{"compound": "MnYSrS4", "space_group": "P-1", "method": "DFT (r2SCAN)", "Mn-site Vzz [×10²¹ V/m²]": 4.94, "Mn quadrupolar asymmetry parameter ηQ": 0.44, "Mn NQCC (absolute value) [MHz]": 39.4, "position of the highest-frequency peak in the manganese NQR spectrum [MHz]": 11.4}
{"compound": "MAX-phase Ti2AlN(0001) on M-LiTa3O8(110)", "method": "r2SCAN+rVV10", "minimum distance across the interface d_min [Å]": 1.90, "interface dipole potential step ΔV [eV]": -0.60}